Computed values

Zn₃Mg₃S₂Se₂Te₂ (P1, triclinic) by AM05 (remark: doubtful: it includes the strain energy of another functional's geometry) → energy of mixing from Zn3SSeTe and Mg3SSeTe in the Cm structure 21.41 meV/atom